According to r²SCAN+U, infinite-layer NiNdO2 has a unit cell volume of 50.64 Å³ and a number of formula units Z of 1. At the PET-OMat-S (machine-learned potential) level, Cd6Mn (space group Cmcm) shows a unit cell volume of 591.6 Å³ and a number of atoms in the cell of 28. At the r2SCAN level, NbCoBa4O8 (space group Cmmm) shows a unit cell volume (28 atoms) of 443.5 Å³. At the HSE06 level, CdGa3(CN2)N3 (space group P3m1) shows a unit cell volume of 122.3 Å³ and a number of atoms in the cell of 10. According to r2SCAN, AlNiPu (space group P-62m) has a unit cell volume of 159.9 Å³ and a number of formula units Z of 3. According to r2SCAN, Mg3YAsP2 (space group P63mc) has a unit cell volume of 318.1 Å³, a number of atoms in the cell of 14 and a volume per atom of 22.72 Å³. At the PET-OMat-S (machine-learned potential) level, Nb2ZrN3 (space group P4/nmm) shows a unit cell volume (12 atoms) of 137.5 Å³. According to HSE06, NiAs-type nickel(II) telluride (space group P63/mmc) has a unit cell volume of 71.61 Å³ and a number of atoms in the cell of 4. At the r2SCAN level, PdNb (space group P4/mmm) shows a unit cell volume (2 atoms) of 32.18 Å³ and a volume per atom of 16.09 Å³. At the r2SCAN level, Pb2LiB5O10 (space group P21/m) shows a unit cell volume (Z = 2) of 407.9 Å³. According to r2SCAN, Be3Cd2Te5 (space group I-4m2) has a unit cell volume of 546.5 Å³, a number of formula units Z of 2 and a volume per atom of 27.33 Å³. At the BEEF-vdW level, dicopper antimonide (Cu2Sb) (space group P4/nmm) shows a unit cell volume (6 atoms) of 103.1 Å³.